Simulation summary

PBEsol gives BaAg5 (P6/mmm) (-0.8% biaxial strain in the (0001) plane) (remark: doubtful) a density of states within about 0.2 eV of the Fermi level of 0.470 states/eV per atom.
PET-OMAD-S (machine-learned potential) predicts that Sr2SO (P4/mmm) has a volume of 22.3 Å³/atom.
r2SCAN gives Ba2SrTeO6 (R-3) a density of 6.12 g/cm³, an energy above competing phases of -45 meV/atom and a cohesive energy of 5.08 eV/atom.
r2SCAN predicts that Li5HgTl (R3m) has a density of 5.84 g/cm³, an energy above competing phases of 4 meV/atom, a cohesive energy of 1.77 eV/atom and a states at Fermi level of 0.36 per eV per atom.
r2SCAN predicts that CrB-type YSi has a bulk modulus of 93 GPa.
PBE predicts that the Sr-Ga compound SrGa2 (P6/mmm) has a magnetic moment of 0.00 μB/atom.
HSE06 predicts that Na2Cu2TeO6 (C2/m) has a largest spin moment on one atom of 0.735 μB.
PET-MAD-S 1.6 (machine-learned potential) predicts that Sr2AsBr (R-3m) has a lowest optical phonon at the zone centre (negative if imaginary) of 66.88 cm⁻¹, a mean lattice thermal conductivity at 300 K of 1.437 W/(m K), a lattice thermal conductivity across the c axis at 300 K of 1.631 W/(m K), a lattice thermal conductivity along the c axis at 300 K of 1.048 W/(m K) and a mean lattice thermal conductivity at 300 K with a single isotope of each element of 1.441 W/(m K).
r2SCAN gives thallium tin sulfide (Tl3SnS4) (I-43m) a magnetic moment of 0.00 μB/atom.
r2SCAN predicts that calcium tungsten oxide (CaW2O6) (Pmn21) has a formation energy of -2.55 eV/atom.
HSE06 predicts that thallium oxide (Tl2O) (R-3m) has a calculated band gap of 0.76 eV.
Experimentally, unstrained Be (P63/mmc) has a resistivity of 4 μΩ cm (298 K, conductivity). PBEsol gives Be (P63/mmc) (-0.75% biaxial strain in the (10-10) plane) a resistivity at 300 K of 3.4 μΩ cm.